Computed values

When CrPt3 (Pm-3m) is measured, the ordered moment is 2.22 μB (for Cr, 300 K, ordered alloy). When L12 CrPt3 (space group Pm-3m) is calculated with HISS, the DOS within ~0.4 eV of EF is 0.699 states/eV per atom, the spin polarisation in the vicinity of the Fermi level is 56.57 % and the maximum atom-resolved spin moment is 3.605 μ_B. When NiPt3Cu4 (space group Immm) is calculated with r²SCAN, the DOS at EF with SOC is 0.61 per eV per atom and the cohesive energy Ec including the spin-orbit interaction is 4.57 eV atom⁻¹. We ran r2SCAN with HSE06 band edges on H_i in monoclinic aluminum niobate and found that its ZPL for capture of a valence-band hole (initial charge state 0) is 3.91 eV, its lattice relaxation energy for hole capture by the 0 charge state is 0.77 eV, its avg. phonon energy (h⁺ capture at q = 0) is 106 meV, its lower-bound estimate of the Huang–Rhys parameter S for hole trapping in charge state 0 is 7.3, its classical barrier for nonradiative hole capture in charge state 0 is 3.21 eV and its emission peak energy for radiative hole capture in charge state 0 is 3.14 eV. We ran r2SCAN with HSE06 band edges on the Pd5In3/β-Ga2O3(100) metal-semiconductor junction (remark: this method failed its lab check) and found that its n-type Schottky barrier height is 0.47 eV and its p-type Schottky barrier height is 3.72 eV. When K2CuIrH6 (space group P-3m1) is calculated with HSE (remark: without LO-TO splitting), the highest phonon wavenumber at q = 0 (without LO–TO splitting) is 2008 cm⁻¹. When La4MgCo(100) surface (space group F-43m) (terminated by 2 Mg over La) is calculated with r²SCAN, the vacuum work function is 3.17 eV. We ran r2SCAN+rVV10 shifted to the HSE06 gap on Zn(H2SO4)2(HSO4)2 (space group P21/c) and found that its E_onset (direct absorption, α = 1/μm) is 8.50 eV, its calculated onset energy in excess of the band gap Eg is 0.74 eV, its E_onset (direct absorption, α = 10/μm) is 9.07 eV, its linear absorption coefficient (direct transitions, 589 nm) is 0.00 per μm and its ideal solar cell efficiency for a 0.5 μm thick absorber with direct absorption only is 0.0 %. We ran r²SCAN on Sr2Au4Zn2Ga (space group I4/mmm) and found that its occupation n_5d per Au atom is 9.8, its EF-referenced center of mass of the occupied Au 5d partial DOS is -4.78 eV, its occupation n_3d per Zn atom is 10, its EF-referenced center of mass of the occupied Zn 3d partial DOS is -7.54 eV, its occupation n_4s per Ga atom is 1.5 and its EF-referenced center of mass of the occupied Ga 4s partial DOS is -6.58 eV. We ran MACE-MPA-0 (machine-learned potential) on Co2PtCu8 (space group C2/m) and found that its softest optical mode frequency at q = 0 (negative if unstable) is 94.67 cm⁻¹. We ran r²SCAN on MoPdP2 (space group P63/mmc) and found that its absorptive part of the interband relative permittivity at 0.5 eV is 26, its absorptive part of the interband relative permittivity at 0.75 eV is 26, its absorptive part of the interband relative permittivity at 1 eV is 28, its absorptive part of the interband relative permittivity at 1.25 eV is 22, its absorptive part of the interband relative permittivity at 1.5 eV is 18 and its absorptive part of the interband relative permittivity at 2 eV is 23. When Ca2LaInSe4 (space group P2/m) (600 K) is calculated with r2SCAN+rVV10 (remark: These force constants put the top of the spectrum at 230 cm⁻¹, where frozen waves give 243, so the fit is doubtful), the phononic part of the thermal conductivity for heat flow along the crystallographic a axis is 1.0 W m-1 K-1, the κL,b is 1.1 W m-1 K-1 and the lattice thermal conductivity along the c axis is 0.87 W m-1 K-1. We ran r²SCAN on SrLaPt10 (space group Pmmm) and found that its bare intraband plasma frequency ħω_p is 4.93 eV, its minimum Drude plasma frequency over polarization directions is 4.33 eV, its plasmonic quality factor −ε1/ε2 at 633 nm is 0.32, its fraction of incident sunlight absorbed by an opaque specimen is 34 %, its visible light transmission (VLT) through a 10 nm film is 20 % and its width of the hyperbolic region is 0.00 eV.